We ran DFT-r2SCAN on SrLa2ZrO6 (R3) (remark: signs depend on the cell's orientation) and found that its ions' part of the Pockels coefficient (r13) is -2.80 pm/V, its ions' part of the Pockels coefficient (r11) is -1.83 pm/V, its ions' part of the Pockels coefficient (r51) is -0.89 pm/V, its ions' part of the Pockels coefficient (r22) is -0.68 pm/V, its ions' part of the Pockels coefficient (r33) is -0.33 pm/V and its ions' part of the Pockels coefficient (r41) is -0.01 pm/V. We ran DFT-r2SCAN on ordered Ge0.5Si0.5S2 (I-4) (remark: signs depend on the cell's orientation) and found that its ions' part of the Pockels coefficient (r63) is -0.78 pm/V, its ions' part of the Pockels coefficient (r41) is -0.79 pm/V, its ions' part of the Pockels coefficient (r13) is 0.12 pm/V and its ions' part of the Pockels coefficient (r51) is -0.34 pm/V. We ran DFT-r2SCAN on Ba2MoO5 (Pna21) (remark: signs depend on the cell's orientation) and found that its ions' part of the Pockels coefficient (r33) is 8.12 pm/V, its ions' part of the Pockels coefficient (r13) is 3.17 pm/V, its ions' part of the Pockels coefficient (r23) is 2.40 pm/V, its ions' part of the Pockels coefficient (r42) is 0.54 pm/V and its ions' part of the Pockels coefficient (r51) is 0.62 pm/V. When SiP2Se6 (R3) is calculated with r²SCAN and r²SCAN+rVV10 (remark: signs depend on the cell's orientation), the ions' part of the Pockels coefficient (r22) is 0.45 pm/V, the ions' part of the Pockels coefficient (r33) is 0.00 pm/V, the ions' part of the Pockels coefficient (r41) is 0.44 pm/V, the ions' part of the Pockels coefficient (r11) is 0.08 pm/V, the ions' part of the Pockels coefficient (r13) is -0.06 pm/V and the ions' part of the Pockels coefficient (r51) is -0.01 pm/V. We ran DFT-r2SCAN on CdAsP (I212121) (remark: signs depend on the cell's orientation) and found that its ions' part of the Pockels coefficient (r63) is 0.39 pm/V, its ions' part of the Pockels coefficient (r41) is 0.05 pm/V and its ions' part of the Pockels coefficient (r52) is -0.11 pm/V. When ZnS (P3m1) is calculated with DFT-r2SCAN (remark: signs depend on the cell's orientation), the ions' part of the Pockels coefficient (r33) is -0.50 pm/V, the ions' part of the Pockels coefficient (r13) is 0.28 pm/V, the ions' part of the Pockels coefficient (r51) is 0.28 pm/V and the ions' part of the Pockels coefficient (r22) is 0.00 pm/V. We ran DFT-r2SCAN on kesterite Cu2ZnGeS4 (I-4) (remark: signs depend on the cell's orientation) and found that its ions' part of the Pockels coefficient (r41) is 0.72 pm/V, its ions' part of the Pockels coefficient (r63) is 0.58 pm/V, its ions' part of the Pockels coefficient (r51) is 0.27 pm/V and its ions' part of the Pockels coefficient (r13) is -0.08 pm/V.